Computed values

rhombohedral GaInSSe2 (R3m); rVV10; unit cell volume (hexagonal axes): 383.5 Å³; number of formula units Z: 3; volume per atom: 25.57 Å³
cubic AuHg3 (Pm-3m); DFT (PBEsol); unit cell volume: 82.56 Å³; number of formula units Z: 1
MnZn3 (P63/mmc); DFT (PBE); unit cell volume (8 atoms): 113.1 Å³
PtAu (P4/mmm); DFT (PBE); unit cell volume (2 atoms): 33.41 Å³
Pd8CuAgIn6 (I4/mmm); SevenNet-l3i5 (machine-learned potential); unit cell volume: 556.5 Å³; number of formula units Z: 2; volume per atom: 17.39 Å³
beta-copper(I) iodide (P-3m1); r²SCAN+rVV10; unit cell volume (4 atoms): 104.7 Å³
BaCuBi (P63/mmc); r²SCAN+rVV10; unit cell volume: 181.5 Å³; number of atoms in the cell: 6; volume per atom: 30.25 Å³
MnHfCl6 (R-3); r2SCAN meta-GGA; unit cell volume (hexagonal axes): 584.7 Å³; number of formula units Z: 3